Computed values

When trigonal Ba3Np2O9Zn (P-3m1, no. 164) is calculated with DFT (r2SCAN), the hole effective mass m_h* in the (001) plane is 4.1 m_0 and the hole effective mass along [001] is 18 m_0.
We ran r²SCAN+rVV10 on triclinic Br6CsCuI (P1, no. 1) and found that its hole effective mass m_h* at 2° from the (001) normal is 3.1 m_0, its effective hole mass 12° away from the [110] direction is 15 m_0 and its effective hole mass 18° away from the [1−10] direction is 18 m_0.
When trigonal Ba2O6PdPt (P-3m1, no. 164) is calculated with DFT (r2SCAN), the hole effective mass m_h* in the (001) plane is 6.1 m_0 and the hole effective mass along [001] is 1.8 m_0.
We ran r²SCAN+rVV10 on monoclinic Br7TcTl3 (Cm, no. 8) and found that its hole mass along the b-axis is 1.5 m_0, its effective hole mass along a direction tilted 2° from the c axis is 3.1 m_0 and its m_h* (2° from a*) is 32 m_0.
When monoclinic Cr2Na2S6Sb (C2/m, no. 12) is calculated with DFT (r2SCAN), the hole mass along the b-axis is 0.78 m_0 and the hole eff. mass (a direction) is 1.4 m_0.
When orthorhombic CuKS (Pnma, no. 62) is calculated with r²SCAN+rVV10, the hole mass along the b-axis is 0.34 m_0.
When CaBi2O5 (Pbca) is calculated with DFT (r2SCAN), the hole eff. mass (a direction) is 4.3 m_0, the hole effective mass along [001] is 13 m_0 and the hole mass along the b-axis is 14 m_0.
When monoclinic Cl8Na2Sr3 (C2/m, no. 12) is calculated with r²SCAN+rVV10, the effective hole mass m_h parallel to [101] is 1.9 m_0, the hole mass along the b-axis is 10 m_0 and the effective hole mass along a direction tilted 24° from the c axis is 14 m_0.
We ran DFT (r2SCAN) on monoclinic CaO14P4Sn3 (P21/c, no. 14) and found that its valence-band hole effective mass at an angle of 3° to a is 1.4 m_0, its hole mass along the b-axis is 1.7 m_0 and its hole effective mass m_h* at 3° from the (001) normal is 18 m_0.
We ran r²SCAN+U on Rb2PbCoF6 (C2/m) and found that its m_h* (12° from a*) is 5.2 m_0, its effective hole mass along a direction tilted 12° from the c axis is 16 m_0 and its hole mass along the b-axis is 18 m_0.
When monoclinic Br4CoKNa (P21/m, no. 11) is calculated with r²SCAN+U+rVV10, the hole mass along the b-axis is 3.7 m_0, the m_h* (8° from a*) is 6.6 m_0 and the effective hole mass along a direction tilted 8° from the c axis is 25 m_0.
When monoclinic K2PtS15 (Cc, no. 9) is calculated with r²SCAN+rVV10, the valence-band hole effective mass at an angle of 11° to a is 3.6 m_0, the hole mass along the b-axis is 6.4 m_0 and the hole effective mass m_h* at 11° from the (001) normal is 9.0 m_0.
We ran r²SCAN+rVV10 on monoclinic FrH4I3 (C2/m, no. 12) and found that its effective hole mass 18° away from the [101] direction is 0.66 m_0, its hole mass along the b-axis is 2.2 m_0 and its effective hole mass along a direction tilted 25° from the c axis is 12 m_0.
We ran r²SCAN+rVV10 on orthorhombic C2H5O5P (P212121, no. 19) and found that its hole effective mass along [001] is 23 m_0 and its hole mass along the b-axis is 47 m_0.
We ran r²SCAN+rVV10 on monoclinic C7H3NO4Pb (P21/c, no. 14) and found that its hole effective mass along [001] is 2.5 m_0, its hole mass along the b-axis is 4.6 m_0 and its hole eff. mass (a direction) is 18 m_0.
When monoclinic F2NaNbO2 (P21/c, no. 14) is calculated with DFT (r2SCAN), the hole effective mass along [001] is 4.3 m_0 and the hole mass along the b-axis is 5.2 m_0.
We ran r²SCAN+U on LuO3Ti perovskite and found that its hole effective mass along [001] is 4.8 m_0, its hole mass along the b-axis is 7.0 m_0 and its hole eff. mass (a direction) is 7.2 m_0.
When Rb2AgInCl6 (R-3) is calculated with r²SCAN+rVV10, the hole effective mass m_h* in the (001) plane is 0.95 m_0 and the hole effective mass along [001] is 0.94 m_0.
We ran DFT (r2SCAN) on trigonal KMoO6Ta (P3, no. 143) and found that its hole effective mass m_h* in the (001) plane is 7.5 m_0 and its hole effective mass along [001] is 14 m_0.
We ran DFT (r2SCAN) on orthorhombic B2Cd3O6 (Pnnm, no. 58) and found that its hole effective mass along [001] is 0.81 m_0, its hole mass along the b-axis is 2.2 m_0 and its hole eff. mass (a direction) is 3.6 m_0.
We ran r²SCAN+rVV10 on monoclinic PrRb3Se6Sm2 (C2/m, no. 12) and found that its hole eff. mass (a direction) is 0.56 m_0, its hole mass along the b-axis is 0.56 m_0 and its out-of-plane hole effective mass (⊥ ab) is 3.1 m_0.
We ran r²SCAN+rVV10 on tetragonal KRb2S4Sb (I-42m, no. 121) and found that its hole effective mass m_h* in the (001) plane is 2.4 m_0 and its hole effective mass along [001] is 2.0 m_0.
We ran r²SCAN+U+rVV10 on monoclinic Br6MnPd (C2/m, no. 12) and found that its effective hole mass m_h parallel to [101] is 0.81 m_0, its effective hole mass m_h parallel to [10−1] is 6.5 m_0 and its hole mass along the b-axis is 40 m_0.
When GdSeAt (Pmmn) is calculated with r²SCAN+rVV10, the hole effective mass along [001] is 0.69 m_0, the hole mass along the b-axis is 0.87 m_0 and the hole eff. mass (a direction) is 1.1 m_0.